Computed values

crystal; symmetry; case; theory; remark; result
Li-Os-Al compound LiOsAl2; Fm-3m; -; anisotropic Eliashberg theory in PBEsol; -; superconducting transition temperature from anisotropic Eliashberg theory 0.3 K
Hg6CdSb; I4/mmm; -; r2SCAN meta-GGA; -; "density 11.02 g/cm3; atomisation energy per atom 0.76 eV atom⁻¹; Fermi-level density of states 0.446 per eV per atom"
CsK3Br4; Pm-3m; -; DFT (PBE); -; bulk modulus 13 GPa
B2 IrAl; Pm-3m; -; r2SCAN meta-GGA; without LO-TO splitting; highest optical phonon frequency at Γ 294 cm-1
TaZrC2; I41/amd; -; DFT (PBEsol); -; DOS near E_F (about ±0.2 eV) 0.274 states/eV per atom
La2Tc3O9; P-3m1; -; r2SCAN meta-GGA; -; "largest local moment 1.48 μB; magnetisation μ_0M 0.00 T; energy gain of the FM state over the most stable alternative spin configuration -373 meV per magnetic atom"
rock-salt barium sulfide; -; +1.5% equibiaxial strain in (111); DFT (PBEsol); -; "min. optical phonon freq. at Γ (imag. as negative) 139.3 cm-1; orientation-averaged phonon thermal conductivity at 300 K 6.677 W/(m K); κ_lat ⊥ c at 300 K 6.631 W/(m K); κ_ph ∥ c at 300 K 6.769 W/(m K); mean phonon thermal conductivity κ_ph at 300 K, excluding phonon-isotope scattering 6.706 W/(m K)"
CsOsSn4; I4/mcm; -; DFT (PBE); -; total magnetic moment per atom 0.00 μB per atom